MgHfO3 in R-3, on the lattice of CdHfO3
functional: PBEsol
static dielectric constant: 25.3

Hf2RuPdSb2 in I-42d, No. 122, at 600 K
functional: r2SCAN
lattice thermal conductivity (a): 6.0 W/(m K)
lattice thermal conductivity (b): 6.0 W/(m K)
lattice thermal conductivity (c): 6.0 W/(m K)

FeRuP2 in Imm2, No. 44
functional: r2SCAN
formation energy: -0.21 eV/atom

Cu2AlBSe4 in I-4
functional: r2SCAN
distance to the next valence band: 0.09 eV

LiAuF4 in C2/c, No. 15, CB electrons
functional: r2SCAN + SOC
Seebeck coefficient at 300 K (doping 1e+18 per cm³): -771 μV/K
Seebeck coefficient at 300 K (doping 1e+19 per cm³): -573 μV/K
Seebeck coefficient at 300 K (doping 1e+20 per cm³): -379 μV/K
Seebeck coefficient at 300 K (doping 1e+21 per cm³): -201 μV/K

Be2GeSiAs4 in Ama2
functional: HSE06
formation energy: -0.25 eV/atom

TaVCo2 in P21/m, at 4 GPa
functional: r2SCAN
lattice constant a: 4.812 Å
lattice constant b: 3.835 Å
lattice constant c: 5.806 Å
density: 11.39 g/cm³
mean distance to the nearest neighbour: 2.405 Å
shortest distance from Ta to its first shell of neighbours: 2.478 Å

PdPtCu in I4mm
functional: r2SCAN
unscreened plasma energy of free electrons: 6.33 eV
least unscreened plasma energy over polarisations: 5.41 eV
plasmonic quality −ε1/ε2 at 633 nm: 0.77
sunlight absorbed by an opaque piece: 27 %
daylight through a 10 nm film: 24 %
width of hyperbolic range: 0.00 eV